Computed values

With HSE, we obtain for a chemically disordered alloy of Mg0.75Zn0.25GeAs2 in I-42d a gap from the valence-band maximum to the conduction-band edge at zone-boundary k = (0.5, 0.5, 0) of 1.67 eV.
Calculations on a random alloy of Ti0.897Zr0.103S2 in P-3m1 with HSE yield a separation between the VBM and the conduction-band edge close to wave vector (0, 0.35, 0.33) of 0.93 eV.
Calculations on a random alloy of Cu2ZnSn0.25Ge0.75S4 in Pmn21 with HSE yield a separation between the VBM and the conduction-band edge close to wave vector (0, 0, 0.34) of 1.98 eV.
Calculations on a chemically disordered alloy of TaNbO5 in C2/c with HSE yield a separation between the VBM and the conduction-band edge close to wave vector (0.17, 0.44, −0.08) of 4.38 eV, a gap from the valence-band maximum to the conduction-band edge at zone-boundary k = (0.5, 0.5, 0) of 4.39 eV, a separation between the VBM and the conduction-band edge close to wave vector (0, 0.56, 0) of 4.41 eV and a gap from the valence-band maximum to the conduction-band edge at zone-boundary k = (1, 0, 0) of 4.60 eV.
With HSE, we obtain for a chemically disordered alloy of Mg0.875Cd0.125GeAs2 in I-42d a gap from the valence-band maximum to the conduction-band edge at zone-boundary k = (0.5, 0.5, 0) of 1.74 eV.
With HSE, we obtain for a chemically disordered alloy of Bi2S2.25Se0.75 in Pnma a separation between the VBM and the conduction-band edge close to wave vector (0, 0.26, 0) of 2.01 eV, a separation between the VBM and the conduction-band edge close to wave vector (0, 0.14, 0) of 2.02 eV and a separation between the VBM and the conduction-band edge close to wave vector (0.31, 0.31, 0) of 2.03 eV.
Calculations on a chemically disordered alloy of La3Nb0.7Sb0.3O7 in Cmcm with HSE (remark: The cell didn't keep the structure that is given, since the atoms of one kind of site moved 0.17 Å together, so its values are those of a distorted form) yield a gap from the valence-band maximum to the conduction-band edge at zone-boundary k = (0.5, 0.5, 0) of 4.58 eV, a separation between the VBM and the conduction-band edge close to wave vector (0.67, 0, 0) of 4.65 eV and a separation between the VBM and the conduction-band edge close to wave vector (0, 0.29, 0) of 4.70 eV.
With HSE, we obtain for a chemically disordered alloy of LaSc0.5Lu0.5O3 in Pnma a separation between the VBM and the conduction-band edge close to wave vector (0.05, 0.04, 0.25) of 6.01 eV and a gap from the valence-band maximum to the conduction-band edge at zone-boundary k = (0.5, 0, 0.5) of 6.39 eV.